{"compound": "monoclinic manganese tantalum oxide MnTaO4", "space_group": "P2/c, no. 13", "method": "r2SCAN+U", "Vzz at the Mn nucleus [×10²¹ V/m²]": 5.31, "EFG asymmetry parameter η at the Mn site": 0.10, "magnitude of the Mn quadrupole coupling constant [MHz]": 42.4, "position of the highest-frequency peak in the manganese NQR spectrum [MHz]": 12.7, "Vzz at the Ta nucleus [×10²¹ V/m²]": 19.8, "EFG asymmetry parameter η at the Ta site": 0.37}
{"compound": "PbHfBr6", "space_group": "C2/m", "method": "r2SCAN+rVV10", "Vzz at the Pb nucleus [×10²¹ V/m²]": 14.8, "EFG asymmetry parameter η at the Pb site": 0.75, "Vzz at the Hf nucleus [×10²¹ V/m²]": 2.34, "EFG asymmetry parameter η at the Hf site": 0.17, "magnitude of the Hf quadrupole coupling constant [MHz]": 191, "position of the highest-frequency peak in the hafnium NQR spectrum [MHz]": 40.7}
{"compound": "cubic potassium iron plutonium oxide K2FePuO6", "space_group": "Fm-3m, no. 225", "method": "r2SCAN+U", "Vzz at the K nucleus [×10²¹ V/m²]": 0.00, "Vzz at the Fe nucleus [×10²¹ V/m²]": 0.00, "Vzz at the Pu nucleus [×10²¹ V/m²]": 0.00, "Vzz at the O nucleus [×10²¹ V/m²]": 8.02, "EFG asymmetry parameter η at the O site": 0.00, "magnitude of the O quadrupole coupling constant [MHz]": 4.96}
{"compound": "PtSb", "space_group": "P21/m", "method": "r2SCAN", "Vzz at the Sb nucleus [×10²¹ V/m²]": -6.73, "EFG asymmetry parameter η at the Sb site": 0.52, "magnitude of the Sb quadrupole coupling constant [MHz]": 88.4, "position of the highest-frequency peak in the antimony NQR spectrum [MHz]": 25.3}
{"compound": "tetragonal SrCa8Mg4 intermetallic", "space_group": "I4/mmm, no. 139", "method": "r2SCAN", "Vzz at the Sr nucleus [×10²¹ V/m²]": -2.30, "EFG asymmetry parameter η at the Sr site": 0.00, "magnitude of the Sr quadrupole coupling constant [MHz]": 17.0, "position of the highest-frequency peak in the strontium NQR spectrum [MHz]": 2.83, "Vzz at the Mg nucleus [×10²¹ V/m²]": 0.46, "EFG asymmetry parameter η at the Mg site": 0.54}
{"compound": "CsMgPuSe3", "space_group": "Cmcm", "method": "r2SCAN+rVV10", "Vzz at the Cs nucleus [×10²¹ V/m²]": 3.87, "EFG asymmetry parameter η at the Cs site": 0.01, "magnitude of the Cs quadrupole coupling constant [MHz]": 0.321, "position of the highest-frequency peak in the cesium NQR spectrum [MHz]": 0.069, "Vzz at the Mg nucleus [×10²¹ V/m²]": -1.29, "EFG asymmetry parameter η at the Mg site": 0.34}
{"compound": "C24H42As2Br2Pd", "space_group": "P-1", "method": "r2SCAN+rVV10", "Vzz at the As nucleus [×10²¹ V/m²]": -13.4, "EFG asymmetry parameter η at the As site": 0.13, "magnitude of the As quadrupole coupling constant [MHz]": 101, "position of the highest-frequency peak in the arsenic NQR spectrum [MHz]": 50.6, "Vzz at the Br nucleus [×10²¹ V/m²]": 40.1, "EFG asymmetry parameter η at the Br site": 0.12}
{"compound": "orthorhombic Ba2SnGeTe5", "space_group": "Cmc21, no. 36", "method": "r2SCAN+rVV10", "Vzz at the Sn nucleus [×10²¹ V/m²]": -6.17, "EFG asymmetry parameter η at the Sn site": 0.17, "Vzz at the Ge nucleus [×10²¹ V/m²]": -3.99, "EFG asymmetry parameter η at the Ge site": 0.70, "magnitude of the Ge quadrupole coupling constant [MHz]": 18.9, "position of the highest-frequency peak in the germanium NQR spectrum [MHz]": 3.02}